DFT results

Within r²SCAN, Ga₃PAsSb [Cm, No. 8] is found to have a density of 5.098 g/cm³, a mean distance to the nearest neighbour of 2.429 Å, a lattice constant a of 13.47 Å, a lattice constant b of 4.066 Å, a lattice constant c of 5.742 Å and a β of the conventional cell of 115.2 °.